DFT results

Hg2In2ZrCl6 [C2/m] by r²SCAN+rVV10 -> E<sub>f</sub> -1.3 eV/atom
Nb4Co2N [Fd-3m] by r²SCAN -> E<sub>f</sub> -0.5 eV/atom